{"formula": "tetragonal Sc2NiIn", "sg": "#123", "xc": "MS0", "conventional cell volume [Å³]": 76.00, "number of formula units Z": 1}
{"formula": "trigonal PdNiAgIn2", "sg": "#156", "xc": "LAK", "conventional cell volume [Å³]": 98.41, "number of atoms in the cell": 5, "volume per atom [Å³]": 19.68}
{"formula": "monoclinic HfSSe", "sg": "#10", "xc": "DFT (LDA)", "conventional cell volume [Å³]": 132.6, "number of atoms in the cell": 6, "volume per atom [Å³]": 22.10}
{"formula": "hexagonal NiPt2PbSb2", "sg": "#194", "xc": "DFT (r2SCAN)", "conventional cell volume (Z = 2) [Å³]": 240.7}
{"formula": "trigonal InAl3N2P2", "sg": "#156", "xc": "LAK", "conventional cell volume [Å³]": 134.7, "number of atoms in the cell": 8}
{"formula": "SnPt2S3Se3", "sg": "P3m1", "xc": "rev-vdW-DF2", "conventional cell volume (Z = 1) [Å³]": 189.7}
{"formula": "monoclinic Ge2Sb2Se2TeS2", "sg": "#8", "xc": "DFT (PBE)", "conventional cell volume [Å³]": 500.7, "number of atoms in the cell": 18}
{"formula": "CsMnO(TeO3)", "sg": "C2/m", "xc": "r²SCAN+U", "conventional cell volume (Z = 4) [Å³]": 517.4, "volume per atom [Å³]": 18.48}
{"formula": "HfRh5Ni2", "sg": "I4/mmm", "xc": "PET-OMat-S (machine-learned potential)", "conventional cell volume (Z = 2) [Å³]": 223.4, "volume per atom [Å³]": 13.96}
{"formula": "trigonal Mg2SSe", "sg": "#156", "xc": "DFT (PBEsol)", "conventional cell volume (4 atoms) [Å³]": 97.08}
{"formula": "trigonal Sn2PtTe6", "sg": "#164", "xc": "r²SCAN+rVV10", "conventional cell volume (Z = 1) [Å³]": 267.6, "volume per atom [Å³]": 29.73}
{"formula": "orthorhombic Tl2Mn3F8", "sg": "#65", "xc": "r²SCAN+U", "conventional cell volume (Z = 2) [Å³]": 389.5, "volume per atom [Å³]": 14.98}
{"formula": "tetragonal CaZrO3", "sg": "#127", "xc": "DFT (r2SCAN)", "conventional cell volume [Å³]": 132.0, "number of atoms in the cell": 10}
{"formula": "tetragonal BaGa2I4", "sg": "#139", "xc": "r²SCAN+rVV10", "conventional cell volume [Å³]": 588.1, "number of formula units Z": 2}
{"formula": "TiMoC2", "sg": "P4/mmm", "xc": "MACE-MPA-0 (machine-learned potential)", "conventional cell volume [Å³]": 41.14, "number of atoms in the cell": 4}
{"formula": "tetragonal SnS2", "sg": "#122", "xc": "r²SCAN+rVV10", "conventional cell volume (12 atoms) [Å³]": 324.8}